1. schafarzikite-type MgSb2O4: HSE computed least direct gap 3.42 eV